{"compound": "orthorhombic SmKF4", "space_group": "Pnma, no. 62", "method": "r2SCAN", "E_form [eV/atom]": -4.03}
{"compound": "orthorhombic BaH2P2O6·2H2O", "space_group": "C222_1, no. 20", "method": "r2SCAN", "E_form [eV/atom]": -1.79}